Crystal; Space group; Theory; Remark; Volume of the conventional unit cell [Å³]; Number of formula units Z
monoclinic WNi₃GeSi₃; Pm, monoclinic; MACE-MPA-0 (machine-learned potential); doubtful: it relaxed to a cell whose proportions differ from the given one's by over 8%; 106.3; 1